Task: estimate the r2SCAN result for monoclinic MgGa5 [C2/m].
Answer: DOS at the Fermi level 0.33 per eV per atom

Q: What does r2SCAN give for monoclinic La6CoRh2 [P21/c]?
A: The DOS at the Fermi level is 1.01 per eV per atom.

Q: What does r2SCAN give for La5AgSi3 [P-62m]?
A: The DOS at the Fermi level is 0.41 per eV per atom.

Q: What does r2SCAN give for orthorhombic MgAg5Au6 [Cmmm]?
A: The DOS at the Fermi level is 0.27 per eV per atom.

Task: estimate the r2SCAN result for TaCoIr [C2/m].
Answer: DOS at the Fermi level 0.45 per eV per atom

Q: What does r2SCAN give for tetragonal CoNi2Rh [I4/mmm]?
A: The DOS at the Fermi level is 0.74 per eV per atom.

Task: estimate the r2SCAN result for cubic CaLu2 [Fd-3m].
Answer: DOS at the Fermi level 1.30 per eV per atom

Task: estimate the r2SCAN result for orthorhombic CaAgAuAl2 [Imm2].
Answer: DOS at the Fermi level 0.45 per eV per atom

Task: estimate the r2SCAN result for Ag3Au2Zn2 [Immm].
Answer: DOS at the Fermi level 0.31 per eV per atom

Q: What does r2SCAN give for orthorhombic Fe3Cu [Cmmm]?
A: The DOS at the Fermi level is 0.45 per eV per atom.

Task: estimate the r2SCAN+rVV10 result for tetragonal Ag2MgSbSe4 [I-4].
Answer: DOS at the Fermi level 0.47 per eV per atom

Task: estimate the r2SCAN+rVV10 result for trigonal CrV2Se4S2 [P3m1].
Answer: DOS at the Fermi level 0.25 per eV per atom

Q: What does r2SCAN give for monoclinic Ba3Zn4Sn2 [C2/m]?
A: The DOS at the Fermi level is 0.43 per eV per atom.

Q: What does r2SCAN give for orthorhombic Sr3Cu4Sb4 [Immm]?
A: The DOS at the Fermi level is 0.14 per eV per atom.

Q: What does r2SCAN give for hexagonal LaPdAs [P63/mmc]?
A: The DOS at the Fermi level is 0.12 per eV per atom.

Q: What does r2SCAN give for rhombohedral Ba7In(BO3)6 [R-3]?
A: The DOS at the Fermi level is 0.38 per eV per atom.

Q: What does r2SCAN give for orthorhombic Sc6ZnIn5 [Cmmm]?
A: The DOS at the Fermi level is 0.49 per eV per atom.

Task: estimate the r2SCAN result for orthorhombic TmCoGe [Pnma].
Answer: DOS at the Fermi level 0.38 per eV per atom

Q: What does r2SCAN give for LiPuN2 [I41/amd]?
A: The DOS at the Fermi level is 0.30 per eV per atom.

Q: What does r2SCAN give for LaCoIn5 [P4/mmm]?
A: The DOS at the Fermi level is 0.44 per eV per atom.

Task: estimate the r2SCAN result for tetragonal ZrCuGaGe [P4/nmm].
Answer: DOS at the Fermi level 0.49 per eV per atom

Task: estimate the r2SCAN result for Y3Mg3Rh2Al [P-62m].
Answer: DOS at the Fermi level 0.60 per eV per atom

Task: estimate the r2SCAN result for tetragonal Sc2ZrGaC [P4/mmm].
Answer: DOS at the Fermi level 0.37 per eV per atom

Task: estimate the r2SCAN+U result for triclinic Mn3O5F [P-1].
Answer: DOS at the Fermi level 0.12 per eV per atom